DFT results

Task: estimate the r²SCAN+SOC result for HfTaIn4 (space group P4/mmm, No. 123).
Answer: conventional cell volume 133.6 Å³, number of formula units Z 1 and volume per atom 22.26 Å³

Q: What does r²SCAN give for Zr4AuIn3 (space group P4/mmm, No. 123)?
A: The conventional cell volume is 170.5 Å³ and the number of atoms in the cell is 8.

Task: estimate the GGA-PBE result for InGaAl2N4 (space group P-42m, No. 111).
Answer: conventional cell volume 97.79 Å³ and number of atoms in the cell 8

Task: estimate the GGA-PBEsol result for Ba3Sr5S8 (space group Amm2, No. 38).
Answer: conventional cell volume 909.5 Å³ and number of formula units Z 2

Q: What does GFN1-xTB (tight binding) give for SnSi3C2Ge2 (space group Cm)?
A: The conventional cell volume is 270.9 Å³, the number of atoms in the cell is 16 and the volume per atom is 16.93 Å³.

Q: What does MS-PBEl give for VMoIrCu (space group Pmmm)?
A: The conventional cell volume is 53.81 Å³ and the number of formula units Z is 1.

Q: What does DFT-LDA give for LaAgO3 (space group Ama2, No. 40)?
A: The conventional cell volume is 284.9 Å³ and the number of atoms in the cell is 20.

Q: What does MS2 give for TmAu2 (space group I4/mmm, No. 139)?
A: The conventional cell volume is 116.6 Å³ and the number of atoms in the cell is 6.